Computed values

- alpha-zinc pyrovanadate: r²SCAN density 3.95 g/cm³, energy above competing phases -20 meV/atom, cohesive energy 5.15 eV/atom
- nickel titanium silicide (Ni2TiSi) (space group P63/mmc): r²SCAN density 6.50 g/cm³, energy above competing phases 42 meV/atom, cohesive energy 5.35 eV/atom, states at Fermi level 0.74 per eV per atom
- scandium nickel silicide (ScNi4Si3) (space group P21/m): r²SCAN density 5.94 g/cm³, energy above competing phases 67 meV/atom, cohesive energy 5.23 eV/atom, states at Fermi level 0.55 per eV per atom
- tin selenide (Sn5Se6) (space group C2/m): r2SCAN+rVV10 density 5.82 g/cm³, energy above competing phases 91 meV/atom, cohesive energy 3.40 eV/atom, states at Fermi level 0.34 per eV per atom
- nickel manganese oxide (Ni3MnO6) (space group R3): r2SCAN+U density 5.85 g/cm³, energy above competing phases 26 meV/atom
- LaGaSiO (space group R3m): r2SCAN+rVV10 density 5.21 g/cm³, cohesive energy 5.39 eV/atom
- skutterudite rhodium triantimonide, spin-unpolarized: r2SCAN+rVV10 density 7.79 g/cm³, cohesive energy 3.99 eV/atom, states at Fermi level 0.003 per eV per atom; vs measured: RhSb3 (skutterudite, Im-3): density 7.9 g/cm³ (298 K, X-ray density)
- chromium nickel arsenide (CrNi5As) (space group P4/mmm): r²SCAN density 8.33 g/cm³
- AlGeBO5 (space group Pnnm): r2SCAN+U density 4.07 g/cm³
- Sr4SbBiO (space group I4mm): HSE06 density 5.270 g/cm³, mean distance to the nearest neighbour 2.882 Å, lattice constant a 4.986 Å, lattice constant c 17.67 Å, mean distance from Sr to its nearest neighbour 2.720 Å
- intermetallic NiPt (space group Pmma): r²SCAN density 16.00 g/cm³, energy above competing phases 38 meV/atom, cohesive energy 5.24 eV/atom, states at Fermi level 0.85 per eV per atom
- PdSn (space group Pnma): r²SCAN density 9.60 g/cm³, energy above competing phases -45 meV/atom, cohesive energy 4.19 eV/atom, states at Fermi level 0.25 per eV per atom